Computed values

crystal  space group  functional  remark  result
MnB2O4  Ama2  r2SCAN+U  -  largest atomic magnetic moment 4.27 Bohr magnetons; μ0M 0.00 T; energy of the lowest non-ferromagnetic order relative to the ferromagnetic state -7 meV per magnetic atom
Ca2LuRuO6  P1  r²SCAN  -  largest atomic magnetic moment 1.56 Bohr magnetons; μ0M 0.00 T; energy of the lowest non-ferromagnetic order relative to the ferromagnetic state -20.9 meV per magnetic atom
PtAl2MoO6  Cmmm  r²SCAN  -  largest atomic magnetic moment 0.47 Bohr magnetons; μ0M 0.00 T; Fermi-level spin polarization magnitude 0.0 %; energy of the lowest non-ferromagnetic order relative to the ferromagnetic state -11.3 meV per magnetic atom
BaGd2O4  Pnma  r²SCAN  -  largest atomic magnetic moment 6.85 Bohr magnetons; μ0M 0.00 T; energy of the lowest non-ferromagnetic order relative to the ferromagnetic state -3 meV per magnetic atom
NaCuMnO4  C2/m  r2SCAN+U  the magnetic order is undecided  largest atomic magnetic moment 2.61 Bohr magnetons; μ0M 0.15 T; energy of the lowest non-ferromagnetic order relative to the ferromagnetic state -29 meV per magnetic atom
PaCo3B2  P6/mmm  PBE  -  largest atomic magnetic moment 0.25 Bohr magnetons; μ0M 0.07 T; Fermi-level spin polarization magnitude 15 %; energy of the lowest non-ferromagnetic order relative to the ferromagnetic state 5 meV per magnetic atom
Ni2H  R-3m  r²SCAN  the magnetic order is undecided  largest atomic magnetic moment 0.82 Bohr magnetons; μ0M 0.17 T; Fermi-level spin polarization magnitude 32 %; energy of the lowest non-ferromagnetic order relative to the ferromagnetic state -9 meV per magnetic atom
TiCoAuZn  P4/nmm  r²SCAN  -  largest atomic magnetic moment 1.54 Bohr magnetons; μ0M 0.26 T; Fermi-level spin polarization magnitude 55 %; energy of the lowest non-ferromagnetic order relative to the ferromagnetic state 9 meV per magnetic atom